Simulation summary

crystal & space group & theory & remark & result \\
\hline
orthorhombic TaW & Cmmm & r²SCAN+rVV10 & - & unit cell volume (Z = 2) 66.56 Å³; volume per atom 16.64 Å³ \\
trigonal Ca$_{2}$NH & P$\bar{3}$m1 & r2SCAN & - & unit cell volume (4 atoms) 65.26 Å³ \\
Ba2Ru3O10 & C2/m & PBEsol & - & unit cell volume 413.4 Å³; number of formula units Z 2; volume per atom 13.78 Å³ \\
Li2SnTe3 & Imm2 & r2SCAN & - & unit cell volume (Z = 2) 391.6 Å³ \\
cassiterite (SnO$_{2}$) & - & PET-OMAD-S+D3(BJ) (machine-learned potential) & - & unit cell volume (Z = 2) 72.08 Å³ \\
high quartz (SiO$_{2}$) & - & PBEsol & - & unit cell volume (Z = 3) 126.2 Å³ \\
cubic Rh$_{3}$Sb & Pm$\bar{3}$m & r2SCAN & - & unit cell volume 60.52 Å³; number of formula units Z 1 \\
KVO2 & P4/mmm & PBEsol & - & unit cell volume (Z = 1) 49.65 Å³ \\
trigonal HfHgSe$_{2}$ & P3m1 & PBEsol & - & unit cell volume 108.5 Å³; number of atoms in the cell 4; volume per atom 27.12 Å³ \\
rhombohedral MgV$_{6}$O$_{7}$ & R3m & r²SCAN+U & - & unit cell volume (hexagonal axes) 418.3 Å³; number of formula units Z 3 \\
Ba2NiAl & R3m & HISS & - & unit cell volume (hexagonal axes) 451.4 Å³; number of formula units Z 3; volume per atom 37.61 Å³ \\
monoclinic KAgC$_{2}$N$_{2}$ & C2/m & r2SCAN & - & unit cell volume (12 atoms) 280.2 Å³; volume per atom 23.35 Å³ \\
hexagonal WRuN$_{2}$ & P6$_{3}$/mmc & PBEsol & - & unit cell volume 79.04 Å³; number of atoms in the cell 8 \\
monoclinic Ta$_{3}$GeSi$_{5}$ & C2 & SevenNet-l3i5 (machine-learned potential) & - & unit cell volume (Z = 2) 269.5 Å³ \\
hexagonal WN & P$\bar{6}$m2 & LDA & - & unit cell volume 19.74 Å³; number of formula units Z 1 \\
tetragonal ZrNi$_{2}$P$_{2}$ & I4/mmm & CHGNet 0.3.0 (machine-learned potential) & - & unit cell volume (Z = 2) 131.6 Å³; volume per atom 13.16 Å³ \\
trigonal TlCuRe$_{2}$O$_{8}$ & P$\bar{3}$m1 & r²SCAN+rVV10 & - & unit cell volume 204.4 Å³; number of atoms in the cell 12 \\
antifluorite K$_{2}$Te & - & r²SCAN0 & - & unit cell volume (Z = 4) 544.1 Å³ \\
monoclinic Ba$_{4}$Zn$_{2}$Bi$_{3}$Sb & Cm & PET-OMAD-S (machine-learned potential) & - & unit cell volume 721.3 Å³; number of atoms in the cell 20 \\
InAl2NAs2 & Imm2 & PBEsol & - & unit cell volume 235.1 Å³; number of formula units Z 2 \\
orthorhombic C$_{13}$H$_{16}$Ru & P2$_{1}$2$_{1}$2$_{1}$ & r²SCAN+D3(BJ) & doubtful: the cell isn't fully relaxed & unit cell volume 1012 Å³; number of formula units Z 4 \\
tetragonal CsKCd$_{2}$As$_{2}$ & P4mm & PBEsol & - & unit cell volume (6 atoms) 175.9 Å³ \\
tetragonal TiVW & I4mm & SevenNet-l3i5 (machine-learned potential) & - & unit cell volume 91.94 Å³; number of atoms in the cell 6 \\
rhombohedral NiMnSe$_{2}$ & R3m & r2SCAN & - & unit cell volume (hexagonal axes, Z = 3) 242.2 Å³ \\